DFT results

1. Ca4CuSe5 (space group Immm): PBEsol+DMFT electronic heat capacity coefficient 7.73 mJ/(mol K²)
2. Ga2Co (space group I4/mmm): PBEsol+DMFT electronic heat capacity coefficient 4.770 mJ/(mol K²)
3. dimanganese boride (Mn2B) (space group I4/mcm): PBEsol+DMFT electronic heat capacity coefficient 7.389 mJ/(mol K²) [observed: Mn2B (phase not stated): Sommerfeld coefficient = 13.761 mJ/(mol K²)]
4. Pt3Co3MoTi (space group P-4m2): PBEsol+DMFT electronic heat capacity coefficient 56.656 mJ/(mol K²)
5. RhRb2F6(11-20) (space group P-3m1), thickness t = 8.8 Å: PBEsol+DMFT electronic heat capacity coefficient 36.774 mJ/(mol K²)
6. MoTaSe2Te2 (space group P3m1): PBEsol+DMFT electronic heat capacity coefficient 9.990 mJ/(mol K²)
7. Co4Ir5 (space group I4/mmm): PBEsol+DMFT (remark: not the ground state) electronic heat capacity coefficient 49.383 mJ/(mol K²)
8. PdPt3V2 (space group Pmm2): PBEsol+DMFT electronic heat capacity coefficient 13.284 mJ/(mol K²)
9. AuNb2C (space group R-3m), (10-10) biaxial strain, ε = +0.5%: PBEsol+DMFT electronic heat capacity coefficient 5.396 mJ/(mol K²)
10. La2Rh4CuNiB2 (space group I4/mmm): PBEsol+DMFT electronic heat capacity coefficient 16.65 mJ/(mol K²)
11. VTi3C2P2 (space group P-3m1): PBEsol+DMFT electronic heat capacity coefficient 9.744 mJ/(mol K²)
12. RhPtB2 (space group F222): PBEsol+DMFT electronic heat capacity coefficient 5.300 mJ/(mol K²)
13. BiTi3 (space group Pm-3n): PBEsol+DMFT electronic heat capacity coefficient 25.604 mJ/(mol K²)
14. AuNi2ZnN (space group P4/mmm), at the lattice parameters of MgNi2AuN: PBEsol+DMFT electronic heat capacity coefficient 7.220 mJ/(mol K²)
15. AlCr (space group Fd-3m), (110) biaxial strain, ε = -1.5%: PBEsol+DMFT electronic heat capacity coefficient 0.946 mJ/(mol K²)
16. NbSiSb (space group P4/nmm): PBEsol+DMFT electronic heat capacity coefficient 1.452 mJ/(mol K²)
17. In2CuAgNi2 (space group P3m1): PBEsol+DMFT electronic heat capacity coefficient 7.806 mJ/(mol K²)
18. BaCoPtP2 (space group I-4m2): PBEsol+DMFT electronic heat capacity coefficient 19.630 mJ/(mol K²)
19. Ni2FeTe3 (space group R-3c): PBEsol+DMFT electronic heat capacity coefficient 42.234 mJ/(mol K²)
20. BaPdAg2Ga4 (space group R-3m), (10-10) surface, 3.8 Å film: PBEsol+DMFT electronic heat capacity coefficient 8.488 mJ/(mol K²)
21. V3Nb3Ge2Si (space group P-62m), at 20 GPa: PBEsol+DMFT electronic heat capacity coefficient 40.023 mJ/(mol K²)
22. A15 Mo3Pt (space group Pm-3n): PBEsol+DMFT electronic heat capacity coefficient 11.752 mJ/(mol K²)
23. D022 niobium trialuminide (NbAl3) (space group I4/mmm): PBEsol+DMFT electronic heat capacity coefficient 1.712 mJ/(mol K²)
24. shandite-type In2Ni3Se2, (0001) biaxial strain, ε = +1%: PBEsol+DMFT electronic heat capacity coefficient 10.150 mJ/(mol K²)
25. CoRhP (space group P4/nmm): PBEsol+DMFT electronic heat capacity coefficient 6.387 mJ/(mol K²)
26. CrTaGe (space group P-62m): PBEsol+DMFT electronic heat capacity coefficient 3.936 mJ/(mol K²)
27. NiBaSe3 (space group P6_3/mmc): PBEsol+DMFT electronic heat capacity coefficient 10.100 mJ/(mol K²)
28. CuNi2 (space group P-3m1), under biaxial strain of +1.5% in the (0001) plane, other dimensions fixed: PBEsol+DMFT electronic heat capacity coefficient 43.89 mJ/(mol K²)
29. W2NbZrC2 (space group Pm): PBEsol+DMFT electronic heat capacity coefficient 6.072 mJ/(mol K²)
30. AuWTi (space group P-3m1): PBEsol+DMFT electronic heat capacity coefficient 7.263 mJ/(mol K²)
31. L12 Pt3Ti: PBEsol+DMFT electronic heat capacity coefficient 3.112 mJ/(mol K²)
32. V5Mn6Si (space group Cmmm): PBEsol+DMFT electronic heat capacity coefficient 31.20 mJ/(mol K²)